Computed values

| Crystal | Theory | Remark | Work of separation [J/m²] |
|---|---|---|---|
| cubic Nb3Pt(111)/cubic Mg2Sn(111) | r²SCAN+rVV10 | this method failed a lab check: work of separation | 2.28 |